formula & space group & method & result \\
\hline
monoclinic HfZr₂Ni₄As₄ & Pm, No. 6 & r2SCAN meta-GGA & electrons per atom (filled shells, As 4s) 1.5; band centre from the Fermi level (filled shells, As 4s) -12.26 eV; electrons per atom (filled shells, As 4p) 3.8; band centre from the Fermi level (filled shells, As 4p) -4.46 eV \\
monoclinic Rb₃K₄AgF₈ & C2/m, No. 12 & r2SCAN meta-GGA & electrons per atom (filled shells, F 2p) 5.8; band centre from the valence band top (filled shells, F 2p) -1.96 eV \\